Computed values

With r2SCAN+U, we obtain for Ca4FeAl5Si6O24(OH)2 (Pm, No. 6) a magnetic moment per formula unit of 0.00 μB. Calculations on Na2La3O(BO3)3 (Cm, No. 8) with DFT (r2SCAN) yield a magnetic moment per formula unit of 0.00 μB. With DFT (r2SCAN), we obtain for LiBa4B3N6 (Im-3m, No. 229) a magnetic moment per formula unit of 0.00 μB. Calculations on Pd3H2 (R-3c, No. 167) with DFT (r2SCAN) yield a magnetic moment per formula unit of 0.00 μB. With DFT (r2SCAN), we obtain for ScZr3B (Pm-3m) a magnetic moment per formula unit of 0.00 μB. Calculations on Ag3Ru5Te10 (P21/c) with r2SCAN+rVV10 yield a magnetic moment per formula unit of 0.00 μB. With r2SCAN+rVV10, we obtain for Y2Rh3Si (P6_3/mmc, No. 194) a magnetic moment per formula unit of 0.00 μB. With HSE06+D3, we obtain for ZnAlNOF6 (Ima2) a magnetic moment per formula unit of 0.00 μB. With r2SCAN+rVV10, we obtain for Mn3(PO4)2 (P2_1/c, No. 14) a magnetic moment per formula unit of 0.00 μB. Calculations on TlCu2O2 (Imma, No. 74) with DFT (r2SCAN) yield a magnetic moment per formula unit of 0.00 μB. Calculations on NaRu2P2 (I4/mmm) with DFT (r2SCAN) yield a magnetic moment per formula unit of 0.00 μB. With DFT (PBEsol), we obtain for CoAl3 (P-6m2, No. 187) a magnetic moment per formula unit of 0.38 μB. With hybrid DFT (HSE06), we obtain for Zn3Be2S5 (C2) a magnetic moment per formula unit of 0.00 μB. Calculations on Zr3VTe8 (R-3m, No. 166) with HSE06+D3(BJ) (remark: another spin order may be lower) yield a magnetic moment per formula unit of 1.45 μB. With DFT (r2SCAN), we obtain for LiNi4Cu7 (P4mm, No. 99) (remark: the magnetic order is undecided) a magnetic moment per formula unit of 2.47 μB. Calculations on Ni5Ta3O12 (R3c) with DFT (r2SCAN) (remark: the magnetic order is undecided) yield a magnetic moment per formula unit of 9.0 μB.